Formula & Symmetry & System & Theory & Result & lab value \\
\hline
CsCl-type TlI & Pm-3m & - & r2SCAN, on the structure from PBE0 & ε$_∞$ (r2SCAN) 6.12 & TlI (Cmcm): electronic permittivity = 7.7 (square of refractive index, labelled sodium D line) \\
Ti$_3$Mo$_2$C$_3$N$_2$ & #194 & - & the RPA on the volume (on r2SCAN's orbitals) & V$_0$ (RPA) 9.88 Å^3/atom & - \\
Cs$_2$PtC$_2$ & #164 & C-site vacancy & HSE06 & (2+/1+) CTL above the VBM 0.00 eV; (2+/1+) CTL below the CBM 1.93 eV; (1+/0) CTL above the VBM 0.78 eV; (1+/0) CTL below the CBM 1.15 eV & - \\
K$_3$Hg$_2$ & #71 & - & r2SCAN & plasma frequency ω$_p$ 3.13 eV; rms band velocity at the Fermi level 5.02 ×10⁵ m/s; λ × ρ$_0$ 27.1 ×10⁻¹⁶ Ω m²; minimum plasma frequency 2.26 eV; maximum plasma energy ħω_p 3.90 eV; ρλ product along the best axis 18.8 ×10⁻¹⁶ Ω m² & - \\
K$_2$Pu$_2$SnS$_6$ & #12 & - & r2SCAN+rVV10 shifted to the HSE06 gap & calculated offset of the absorption onset above the band gap 0.38 eV; photon energy at which the direct absorption coefficient reaches 10 μm⁻¹ 1.58 eV; direct optical absorption coefficient α at λ = 589 nm 22 per μm; maximum theoretical PV efficiency for a 0.5-micrometer-thick absorber (direct absorption only) 21.6 % & - \\
GeAt$_4$O$_{12}$ & #2 & Ge-on-At antisite, Wyckoff 2i, x = 0.01, y = 0.72, z = 0.33, at equilibrium with the decomposition phases & r2SCAN with HSE06 band edges & E$_{form}$ (E$_F$ at midgap) 1.91 eV & - \\
LiNiPaSe3 & P21/m & - & r2SCAN & magnitude of C$_Q$(Ni) 17.4 MHz; max. NQR freq. (Ni) 8.70 MHz & - \\
YBiSe$_3$ & #11 & - & r2SCAN and r2SCAN+rVV10 & static dielectric constant 27.5 & - \\
CaAu$_2$Ga$_2$ & #129 & - & r2SCAN & bare Drude plasma energy 5.46 eV; lowest unscreened intraband plasma energy over electric-field directions 3.24 eV; energy of the lowest-lying plasmon 11.23 eV; localised surface plasmon Q factor (−ε$_1$/ε$_2$) for 633 nm light 0.75; solar absorptivity of the opaque material 28 %; VLT (10 nm film) 27 % & - \\
ScZrV$_2$Sb$_2$ & #107 & - & PBEsol & lowest optical-branch frequency at the BZ center (negative for an imaginary mode) 100.0 cm-1 & - \\
Ba$_2$LaTaO$_6$ & #12 & - & HSE06 & a-axis length 10.51 angstrom; unit-cell parameter b 6.088 angstrom; lattice constant c 6.148 angstrom; mass per unit volume 7.125 g/cc; mean nearest-neighbour (NN) spacing 2.176 angstrom; lattice angle β of the conventional cell 125.1 ° & - \\
BaPdPu2S4 & Cmcm & - & r2SCAN & local magnetic moment on Pd -0.10 μ_B; local magnetic moment on Pu 4.74 μ_B & - \\